Calculated properties

According to r²SCAN, HfTaC2 (space group P4/nmm) has a volume of the conventional unit cell (Z = 2) of 93.91 Å³ and a volume per atom of 11.74 Å³.

According to MACE-MPA-0 (machine-learned potential), Sn2SeTe (space group P4/mmm) has a volume of the conventional unit cell (4 atoms) of 121.0 Å³.

At the r²SCAN level, NaSnF5 (space group C2/c) shows a volume of the conventional unit cell (28 atoms) of 437.6 Å³.

According to r²SCAN, Fe3Ru3Ag (space group P6/mmm) has a volume of the conventional unit cell (14 atoms) of 190.0 Å³.

At the r²SCAN level, Fe2AlB2 (space group I4_1/amd) shows a volume of the conventional unit cell (20 atoms) of 181.2 Å³.

According to CHGNet 0.3.0 (machine-learned potential), CoGe (space group Pm-3m) has a volume of the conventional unit cell of 24.44 Å³ and a number of atoms in the cell of 2.

According to AM05, LiZrIrSn (space group F-43m) has a volume of the conventional unit cell of 263.9 Å³ and a number of atoms in the cell of 16.

At the HSE level, La3Ti2O4N3 (space group I-4m2) shows a volume of the conventional unit cell (Z = 2) of 315.8 Å³.

According to MACE-MPA-0 (machine-learned potential), CrPd2Zn6 (space group C2/m) has a volume of the conventional unit cell of 264.4 Å³ and a number of formula units Z of 2.

According to rev-vdW-DF2, Hf2TiVTe8 (space group C2/m) has a volume of the conventional unit cell of 664.1 Å³, a number of atoms in the cell of 24 and a volume per atom of 27.67 Å³.

According to r²SCAN, Ho5Zr3Ni16As12 (space group P-62m) has a volume of the conventional unit cell of 540.4 Å³ and a number of formula units Z of 1.

According to r²SCAN, CdMnTe2 (space group P-3m1) (remark: not the ground state) has a volume of the conventional unit cell (4 atoms) of 107.1 Å³.